Calculated properties

Formula, Symmetry, Functional, Formation energy from the elements [eV atom⁻¹]
C3HgKN3O3, "P21/c, No. 14", r²SCAN+rVV10, -0.65
BiF4Fr2H2K, "I4/mmm, No. 139", HSE06, -1.74
InSb2ScTe6, "Imm2, No. 44", PBEsol, -0.30
InS3Y, "Pnma, No. 62", r2SCAN, -1.54